- tetragonal LaCoNb2O7Br (P4/mmm, tetragonal): DFT-r2SCAN unit cell volume 178.7 Å³, number of formula units Z 1, volume per atom 14.89 Å³
- tetragonal ZrPt2Si2 (P4/nmm, tetragonal): DFT-r2SCAN volume of the conventional unit cell (10 atoms) 161.4 Å³
- orthorhombic Sc6Cu5Ge (Immm, orthorhombic): DFT-r2SCAN unit cell volume (24 atoms) 414.0 Å³, volume per atom 17.25 Å³
- monoclinic Cd4SeTe3 (Pm, monoclinic): DFT-PBE unit cell volume 272.8 Å³, number of atoms in the cell 8
- monoclinic HgGe5Si2SbAs (C2, monoclinic): DFT-r2SCAN unit cell volume (Z = 4) 1069 Å³, volume per atom 26.72 Å³
- Zr3Nb2Ge3 (P63/mcm): DFT-r2SCAN conventional cell volume 297.6 Å³, number of atoms in the cell 16, volume per atom 18.60 Å³
- orthorhombic YAlSe3 (Imma, orthorhombic): DFT-PBEsol unit cell volume (Z = 4) 458.8 Å³
- cubic KICl2 (potassium dichloroiodate(I)) (Pa-3, cubic): r²SCAN+rVV10 unit-cell volume (Z = 4) 511.7 Å³
- triclinic C8H9NTe (P-1, triclinic): HSE06+D3 volume of the conventional unit cell 426.8 Å³, number of formula units Z 2
- monoclinic Pb3ZrHf2O9 (Pm, monoclinic): DFT-PBE cell volume V 220.5 Å³, number of formula units Z 1, volume per atom 14.70 Å³
- KRuO4F (R3): r²SCAN+rVV10 volume of the unit cell (hexagonal axes) 305.8 Å³, number of atoms in the cell 21
- cubic MnCr4Al (F-43m, cubic): DFT-PBEsol unit-cell volume 286.5 Å³, number of atoms in the cell 24, volume per atom 11.94 Å³
- orthorhombic Pd5RuGe3 (Amm2, orthorhombic): PET-OMat-S (machine-learned potential) unit cell volume (Z = 2) 276.8 Å³, volume per atom 15.38 Å³
- WTa2 (Fmmm): DFT-PBEsol cell volume 203.0 Å³, number of atoms in the cell 12
- W2SnSe3S2Te (Cm): optB88-vdW unit-cell volume 438.0 Å³, number of formula units Z 2, volume per atom 24.33 Å³
- orthorhombic LaCu4Al (Cmmm, orthorhombic): DFT-r2SCAN unit cell volume 194.5 Å³, number of atoms in the cell 12
- hexagonal AuCuSn2 (P-6m2, hexagonal): DFT-PBE unit-cell volume 172.3 Å³, number of atoms in the cell 8
- tetragonal Pb5SSe2Te2 (I4mm, tetragonal): MACE-MPA-0 (machine-learned potential) volume of the unit cell 643.6 Å³, number of formula units Z 2
- defect chalcopyrite mercury gallium selenide: DFT-r2SCAN unit cell volume (Z = 2) 366.2 Å³, volume per atom 26.16 Å³
- tetragonal CrTeO6 (P4/mmm, tetragonal): DFT-r2SCAN unit cell volume 99.92 Å³, number of formula units Z 1
- hexagonal Mg3Ir2RhSn3 (P-62m, hexagonal): SG4 volume of the conventional unit cell 158.2 Å³, number of formula units Z 1, volume per atom 17.58 Å³
- tetragonal Ti2Rh2AsP (P-4m2, tetragonal): PET-OMAD-S (machine-learned potential) conventional cell volume 95.67 Å³, number of atoms in the cell 6
- orthorhombic TiAl3 (titanium trialuminide) (Pmmm, orthorhombic): EAM (force field) (remark: doubtful: it relaxed to a cell whose proportions differ from the given one's by over 8%) cell volume (4 atoms) 68.48 Å³
- Li2IrPt (Imm2): DFT-r2SCAN unit cell volume 107.2 Å³, number of formula units Z 2, volume per atom 13.40 Å³